Computed values

* Sr-Pd-In compound SrPdIn$_2$ [#63]: r2SCAN worst-axis resistivity scaling figure of merit ρ$_0$ × λ 21.8 ×10⁻¹⁶ Ω m²
* Pd-Cu-Zn compound Pd$_9$Cu$_2$Zn [#123]: r2SCAN worst-axis resistivity scaling figure of merit ρ$_0$ × λ 7.71 ×10⁻¹⁶ Ω m²
* Mg-Ta-Ru compound MgTa$_3$Ru$_4$ [#139]: r2SCAN worst-axis resistivity scaling figure of merit ρ$_0$ × λ 32.5 ×10⁻¹⁶ Ω m²
* MgHf2ZrIr4 [R-3m]: r2SCAN worst-axis resistivity scaling figure of merit ρ$_0$ × λ 11.9 ×10⁻¹⁶ Ω m², current spin polarization 46 %